Computed values

D88 Ti5Si3 was studied in DFT-r2SCAN, where its cell volume (16 atoms) equals 245.3 Å³. Li3Ti4PdPt3In3Sn (Cm) was studied in r2SCAN+rVV10, where its cell volume equals 493.8 Å³ and its number of atoms in the cell equals 30. paraelectric LiNbO3 was studied in DFT-PBEsol, where its cell volume (hexagonal axes, Z = 6) equals 317.6 Å³. farringtonite Mg3(PO4)2 (P2_1/c, #14) was studied in DFT-r2SCAN, where its cell volume equals 316.9 Å³ and its number of atoms in the cell equals 26. Pb2BiNbO6 (Amm2) was studied in DFT-PBE, where its cell volume equals 362.2 Å³, its number of formula units Z equals 2 and its volume per atom equals 18.11 Å³. Pu4O4I3Cl (I4mm, #107) was studied in DFT-PBEsol, where its cell volume (24 atoms) equals 562.7 Å³. Pb2SiGe2C (P3m1) was studied in DFT (LDA), where its cell volume (Z = 1) equals 132.5 Å³. ScAl2BiO6 (R3) was studied in DFT-PBE, where its cell volume (hexagonal axes, Z = 3) equals 323.8 Å³.